{"compound": "MgNiIr5CdB2", "space_group": "Cmmm, orthorhombic", "method": "r2SCAN+U", "cell volume [Å³]": 524.0, "number of atoms in the cell": 40}